Calculated properties

HSE06 predicts that Ru2V2Ti2NbZr (space group P-4m2, No. 115) has a cell volume V (8 atoms) of 128.5 Å³.
SevenNet-l3i5 (machine-learned potential) predicts that AlInCd3O6 (space group R3m, No. 160) has a cell volume V (hexagonal axes) of 470.0 Å³ and a number of atoms in the cell of 33.
r²SCAN gives AlScSrSe4 (space group P4/nbm, No. 125) a volume of the unit cell (Z = 2) of 403.8 Å³ and a volume per atom of 28.84 Å³.
GGA-PBEsol gives double perovskite InAgCs2Br6 a unit cell volume (40 atoms) of 1301 Å³.
GGA-PBEsol gives NiW2 (space group I4/mcm, No. 140) a volume of the unit cell of 166.4 Å³ and a number of formula units Z of 4.
r2SCAN+rVV10 gives W3Ta (space group Ama2, No. 40) a cell volume V of 265.3 Å³ and a number of formula units Z of 4.
SevenNet-l3i5 (machine-learned potential) gives MgCa5S6 (space group C2/m, No. 12) a unit-cell volume of 539.4 Å³ and a number of formula units Z of 2.
GGA-PBEsol predicts that Pt2Si (space group Fm-3m, No. 225) has a cell volume V (12 atoms) of 182.9 Å³.
r²SCAN gives ReWLi2N4 (space group Pmma, No. 51) a unit-cell volume (Z = 2) of 150.1 Å³.
r2SCAN+rVV10 gives CrPbO4 (space group I4_1/amd, No. 141) a unit cell volume (Z = 4) of 368.4 Å³.
GGA-PBEsol predicts that rocksalt NaBr has a volume of the conventional unit cell (8 atoms) of 207.0 Å³.
GGA-PBEsol gives SnCuAgZr (space group F-43m, No. 216) a unit cell volume of 284.4 Å³ and a number of formula units Z of 4.
r²SCAN predicts that BaMgPt2O6 (space group Amm2) has a cell volume of 245.6 Å³ and a number of formula units Z of 2.
r²SCAN predicts that GaHfCo2 (space group P4/mmm, No. 123) has a cell volume of 53.55 Å³ and a number of formula units Z of 1.
optB88-vdW predicts that Cd3SbI3 (space group Pm-3m) has a unit cell volume (7 atoms) of 233.4 Å³ and a volume per atom of 33.34 Å³.
LDA predicts that Zr6Pd16Al7 (space group Fm-3m) has a unit cell volume of 1789 Å³ and a number of formula units Z of 4.
SevenNet-0 (machine-learned potential) gives zinc-blende InP (space group F-43m) a conventional cell volume of 211.4 Å³ and a number of atoms in the cell of 8.
r²SCAN gives Al5Si (space group Cmmm) a cell volume V of 186.0 Å³, a number of formula units Z of 2 and a volume per atom of 15.50 Å³.
r2SCAN+rVV10 predicts that HgAg2SiS4 (space group Pmn2_1, No. 31) has a unit-cell volume of 351.8 Å³, a number of formula units Z of 2 and a volume per atom of 21.99 Å³.
r2SCAN+D3(BJ) gives SiTe2 (space group C2/c, No. 15) a cell volume of 417.0 Å³ and a number of atoms in the cell of 12.
GGA-PBE predicts that Li7NaO4 (space group R-3m, No. 166) has a unit cell volume (hexagonal axes) of 469.5 Å³ and a number of formula units Z of 3.
HSE12s+SOC predicts that BiIn6Sb2Se3 (space group C2/m, No. 12) has a conventional cell volume of 644.0 Å³, a number of formula units Z of 2 and a volume per atom of 26.83 Å³.
r²SCAN gives MgCdHg2S4 (space group I-42m) a cell volume (16 atoms) of 401.4 Å³ and a volume per atom of 25.09 Å³.
LDA gives MnIr2Si (space group Fm-3m) a unit cell volume of 207.2 Å³ and a number of atoms in the cell of 16.